Formula	Symmetry	Case	Method	Sommerfeld coefficient [mJ/(mol K²)]	experiment
Cu3GeO4	Pmn21	(010) slab, film 10.9 angstroms in thickness	PBEsol+DMFT	26.896	-
Fe8P2Sb5As	Cm	-	PBEsol+DMFT	109.97	-
TiMoCu6	P4/mmm	-	PBEsol+DMFT	12.568	-
Pd6AuAg	P4/mmm	-	PBEsol+DMFT	23.544	-
Y2Fe3Al	P63/mmc	-	PBEsol+DMFT	121.02	-
NbB2	R-3m	-	PBEsol+DMFT	4.056	NbB2 (P6/mmm): Sommerfeld coefficient 2.361 mJ/(mol K²)
TaWNb2Si4P4	I4mm	-	PBEsol+DMFT	6.41	-
LaRhNiZn	R3m	-	PBEsol+DMFT	7.348	-
IrMo7	Fm-3m	-	PBEsol+DMFT	25.472	-
TiGaH6	R-3m	-	PBEsol+DMFT	3.232	-
Rh	Im-3m	-	PBEsol+DMFT	10.77	Rh (Fm-3m): Sommerfeld coefficient 4.89 mJ/(mol K²)
CoCu2Al2	I4mm	(110) slab, film 6.3 angstroms in thickness	PBEsol+DMFT	19.080	-